Calculated properties

Compound  Space group  Functional  Result
SmFe2SiC  Cmcm  GGA-PBE  unit-cell volume (Z = 4) 273.0 Å³; volume per atom 13.65 Å³
intermetallic SrPt3Ga2  #191  optB88-vdW  unit cell volume 113.0 Å³; number of formula units Z 1
TiHf2NbO8  Cmm2  MACE-MPA-0 (machine-learned potential)  unit cell volume (Z = 2) 292.7 Å³
intermetallic Ca2NiPd2  #71  r²SCAN  unit-cell volume (Z = 2) 200.5 Å³; volume per atom 20.05 Å³
CdHgTe2 (cadmium mercury telluride)  #160  CHGNet 0.3.0 (machine-learned potential)  unit cell volume (hexagonal axes) 440.9 Å³; number of formula units Z 3; volume per atom 36.74 Å³
RbSbTe2  #166  r2SCAN+rVV10  unit cell volume (hexagonal axes) 442.1 Å³; number of atoms in the cell 12
Sr8Bi10O27  R-3  r²SCAN  volume of the unit cell (hexagonal axes, Z = 3) 2142 Å³
ZrSi3CGe3  Pmm2  HSE  unit cell volume 157.0 Å³; number of atoms in the cell 8